DFT results

* orthorhombic VCuO₄(001) slab in Imma, orthorhombic, outermost layer 2 O, subsurface V, from the bulk band edges: hybrid DFT (HSE06) surface ionization energy 8.82 eV
* film of Nb₃Al₂C(100) on ScN(100): r2SCAN+rVV10 shortest distance across 1.99 Å, interface dipole 0.590 eV
* LaTiO3 in Imma: PBEsol+DMFT largest lasting moment of a d shell in the paramagnet 0.365 μB, largest instantaneous moment of a d shell 1.347 μB, mass enhancement of the quasiparticles 1.651
* monoclinic NiNa₄I₆F in Cm, monoclinic: r2SCAN+U+rVV10 mean Bader charge (Na) 0.88 e, mean Bader charge (Ni) 0.80 e, mean Bader charge (I) -0.57 e, mean Bader charge (F) -0.91 e
* ScMg4Au5 in P4/mmm: DFT (r2SCAN) states at the Fermi level 0.35 per eV per atom
* orthorhombic Sn₃Sr₂Ge in Imm2, orthorhombic: DFT (r2SCAN) states at the Fermi level 0.35 per eV per atom
* cubic Ni₄TaMg in F4̄3m, cubic: DFT (r2SCAN) colour CIELAB (L*) 79, colour CIELAB (a*) 2, colour CIELAB (b*) -7, colour CIELAB (C*) 7
* monoclinic PaTbSe₄ in C2/m, monoclinic: r2SCAN+rVV10 shifted to the HSE06 gap refractive index at long wavelengths 2.59, electronic permittivity 6.72, refractive index at 589 nm 2.93, birefringence at long wavelengths 0.368, birefringence at 589 nm 0.572, onset of direct absorption at 1 per μm 2.21 eV
* orthorhombic In₂PtY₅ in Pbam, orthorhombic: DFT (r2SCAN) states at the Fermi level per eV per atom of its element (Y 4d) 0.84, states at the Fermi level per eV per atom of its element (Pt 5d) 0.14, states at the Fermi level per eV per atom of its element (In 5s) 0.018, states at the Fermi level per eV per atom of its element (In 5p) 0.50
* monoclinic AmSr₂K₃O₆ in C2/m, monoclinic: r2SCAN shifted to the HSE06 gap onset of direct absorption at 1 per μm 2.91 eV, calculated onset above band gap 0.07 eV, onset of direct absorption at 10 per μm 4.27 eV, direct absorption at 589 nm 0.00 per μm, efficiency of an ideal solar cell 0.5 μm thick by direct absorption 3.9 %
* cubic Be₁₃Er in Fm3̄c, cubic: DFT (r2SCAN) (remark: metallic, and in good metals electrons carry most of the heat) electronic thermal conductivity by Wiedemann Franz at 300 K 53 W/(m K), bulk over shear modulus 0.87, longitudinal sound speed 8.99 km/s, transverse sound speed 6.07 km/s, mean sound speed 6.62 km/s, Debye temperature 936 K, minimum lattice thermal conductivity 2.7 W/(m K)
* Fe3Ni in Cmmm, (113) surface: DFT (r2SCAN) work function 4.61 eV
* YPdAs in P63mc: DFT (r2SCAN) sunlight absorbed by an opaque piece 51 %, daylight through a 10 nm film 18 %, width of hyperbolic range 0.00 eV, mean interband ε2 from 800 to 2500 nm 4.4
* hexagonal CsCaCO₃F in P6̄2m, hexagonal: DFT (r2SCAN) refractive indices for light polarised (across c) 1.613, refractive indices for light polarised (along c) 1.510
* monoclinic SnPdBa in P2₁/c, monoclinic: DFT (r2SCAN) quadrupole coupling size (Pd) 213 MHz, highest NQR line (Pd) 62.7 MHz, field gradient Vzz (Sn) 15.0 ×10²¹ V/m², field gradient's asymmetry (Sn) 0.79
* Cu2CdO4 in I41/a, at 300 K: DFT (r2SCAN) lattice thermal conductivity within one 100 nm grain (a) 5.2 W/(m K), lattice thermal conductivity within one 100 nm grain (b) 5.2 W/(m K), lattice thermal conductivity within one 100 nm grain (c) 6.5 W/(m K)